First-principles data

When tetragonal NiSmB4 in #139 is calculated with r²SCAN, the bulk modulus is 194 GPa. When tetragonal Fe2YGeSi in #107 is calculated with r²SCAN, the net magnetic moment is 1.03 μB/atom. When tetragonal Ru2Ge3 is calculated with HSE06 + spin-orbit coupling, the undoped carriers of each sign (600 K) is 4.8e+16 per cm³ and the undoped carriers of each sign (900 K) is 1.1e+18 per cm³. We ran r²SCAN on orthorhombic PdYGe2 in #63 and found that its electrons per atom (filled shells, Ge 4p) is 2.9 and its band centre from the Fermi level (filled shells, Ge 4p) is -3.51 eV. We ran HSE06 on In2SiS3 in P-1 and found that its calculated band gap is 1.80 eV. We ran r²SCAN+rVV10 with HSE06 band edges on aluminum incorporated on the titanium sublattice (Al_Ti) in rhombohedral TiS2 in #166 (in the growth that favours it most) and found that its formation energy with Fermi level at valence band top (charge +1) is 1.67 eV, its formation energy with Fermi level at valence band top (charge 0) is 1.01 eV and its formation energy with Fermi level at valence band top (charge -1) is 1.01 eV. We ran PBEsol on monoclinic Sb2Te2O7 in #12 and found that its lowest optical phonon at the zone centre (negative if imaginary) is -42.24 cm⁻¹, its mean electronic relative permittivity is 5.452 and its long-wavelength refractive index (mean over directions) is 2.335. We ran r²SCAN+rVV10 on melt-quenched amorphous Si37.6Al4.7O8.7N49.1 (remark: a learned potential made the glass) and found that its mean Born charge (Al) is 2.78 e, its mean Born charge (N) is -2.43 e, its mean Born charge (O) is -2.05 e and its mean Born charge (Si) is 3.27 e. We ran r²SCAN+rVV10 on Rb2USe3 in C2/m and found that its formation energy is -1.57 eV/atom. We ran r²SCAN on tetragonal Al16Pd3Y4 in #123 (remark: metallic, and in good metals electrons carry most of the heat) and found that its bulk over shear modulus is 1.51, its longitudinal sound speed is 6.48 km/s, its transverse sound speed is 3.85 km/s, its mean sound speed is 4.26 km/s, its Debye temperature is 481 K and its minimum lattice thermal conductivity is 1.1 W/(m K). When hexagonal In4Co2Sc3 in #174 is calculated with r²SCAN, the density of states within about 0.4 eV of the Fermi level is 0.520 states/eV per atom, the spin polarisation near the Fermi level is -17.28 % and the largest spin moment on one atom is 0.945 μB. We ran PBEsol on SrTaNO2 in P4mm and found that its formation energy is -2.49 eV/atom.